LDA run on cubic CoCu (space group Pm-3m, cubic) (remark: another spin order may be lower) finished: total spin moment = 1.54 μB/formula unit
r2SCAN+U+rVV10 run on monoclinic CoPtI6 (space group C2, monoclinic) finished: net moment = 0.00 μB/formula unit
r2SCAN+rVV10 run on CsW(O2)F5 (space group C2) finished: total magnetization = 0.00 μB per formula unit
r²SCAN run on hexagonal PdNi5 (space group P-62m, hexagonal) (remark: another spin order may be lower) finished: total magnetic moment = 3.95 μB per formula unit
r2SCAN+rVV10 run on monoclinic Li2PbZnO4 (space group Pc, monoclinic) finished: magnetic moment = 0.00 μB/formula unit
r²SCAN run on Ag4AlO2 (space group R-3m) finished: magnetic moment = 0.00 μB/formula unit
r²SCAN run on tetragonal Ba2Zn3As2O2 (space group I4/mmm, tetragonal) finished: magnetic moment per formula unit = 0.00 μB
r²SCAN run on Ti3TaC (space group C2/m) finished: total magnetic moment per formula unit = 0.00 μB
r2SCAN0 run on orthorhombic PbSnO4 (space group Cmmm, orthorhombic) finished: total magnetization = 0.00 μB per formula unit
r2SCAN+U+rVV10 run on monoclinic LiMnRuCl6 (space group C2, monoclinic) (remark: the magnetic order is undecided) finished: total spin moment = 0.00 μB/formula unit
GGA-PBE run on PuPt2 (space group Fd-3m) finished: magnetic moment per formula unit = 5.2 μB
r²SCAN run on tetragonal YIn(AsO4)2 (space group I-4m2, tetragonal) finished: total spin moment per formula unit = 0.00 μB